diamond (C) by r2SCAN => volume of the unit cell 45.12 Å³, number of atoms in the cell 8
K₂O₆TiW (P4/mmm, no. 123) by PBEsol => unit cell volume 120.5 Å³, number of atoms in the cell 10
Y4ScAl5 (P4/mmm) by r2SCAN+rVV10 => unit cell volume 223.5 Å³, number of formula units Z 1, volume per atom 22.35 Å³
Ag₂CuGeTe₄ (I4̄, no. 82) by r2SCAN+rVV10 => cell volume V (16 atoms) 461.0 Å³
BaBiMg₂Sb (P3m1, no. 156) by r2SCAN => unit-cell volume (5 atoms) 166.7 Å³, volume per atom 33.34 Å³
Co₃Ir₅ (P4/mmm, no. 123) by BEEF-vdW (remark: doubtful) => conventional cell volume (Z = 1) 106.4 Å³
Ta2WMo6 (C2/m) by r2SCAN => unit cell volume (Z = 2) 290.1 Å³
Hg₅Lu (Cmmm, no. 65) by r2SCAN => unit cell volume 278.3 Å³, number of atoms in the cell 12